DFT results

compound, symmetry, functional, result
ReWS2Se2, P-6m2, PBE+D3(BJ), unit-cell volume 108.6 Å³; number of formula units Z 1; volume per atom 18.10 Å³
HfTiPt2Cu2In2, I-4, r²SCAN, unit-cell volume (32 atoms) 545.3 Å³
titanium tantalum telluride (TiTaTe4), P2/c, r2SCAN+rVV10, unit-cell volume 328.4 Å³; number of formula units Z 2
CaMnSiCO6, R3, PBEsol, unit-cell volume (hexagonal axes) 355.3 Å³; number of atoms in the cell 30; volume per atom 11.84 Å³
GaBF4, I-42m, r2SCAN+rVV10, unit-cell volume 178.0 Å³; number of atoms in the cell 12
Ta-Pd-Al compound TaPd6Al, P4/mmm, r²SCAN, unit-cell volume (Z = 1) 119.2 Å³
Mo-Ni-Al compound MoNiAl, P-6m2, LDA, unit-cell volume (Z = 1) 39.12 Å³; volume per atom 13.04 Å³
SnAs, P63/mmc, HSE06, unit-cell volume (Z = 2) 95.66 Å³
Cu-Al compound CuAl3, I4/mmm, LDA, unit-cell volume (8 atoms) 114.2 Å³; volume per atom 14.28 Å³
W-Mo compound W6Mo, C2/m, PBEsol, unit-cell volume (Z = 2) 219.0 Å³
iron(II) pyroborate (Fe2B2O5), P-1, r2SCAN+U, unit-cell volume (Z = 2) 182.3 Å³
Sr-Mg-Au compound Sr2MgAu, R3m, r2SCAN+SOC, "unit-cell volume (hexagonal axes, 12 atoms) 446.9 Å³; volume per atom 37.24 Å³"